Computed values

According to r²SCAN shifted to the HSE06 gap, cubic calcium metasilicate perovskite has a direct absorption onset at α = 10 μm⁻¹ of 8.11 eV, a direct-transition absorption coefficient α(589 nm) of 0.00 per μm and a maximum theoretical PV efficiency for a 0.5-micrometer-thick absorber (direct absorption only) of 0.0 %.
According to r²SCAN+rVV10 shifted to the HSE06 gap, Fr2NaNpCl6 in Fm-3m, No. 225 has a direct absorption onset at α = 10 μm⁻¹ of 4.96 eV, a direct-transition absorption coefficient α(589 nm) of 0.00 per μm and a maximum theoretical PV efficiency for a 0.5-micrometer-thick absorber (direct absorption only) of 0.0 %.
According to r²SCAN+rVV10 shifted to the HSE06 gap, cubic MoF6 in Im-3m has a direct absorption onset at α = 10 μm⁻¹ of 6.54 eV, a direct-transition absorption coefficient α(589 nm) of 0.00 per μm and a maximum theoretical PV efficiency for a 0.5-micrometer-thick absorber (direct absorption only) of 0.0 %.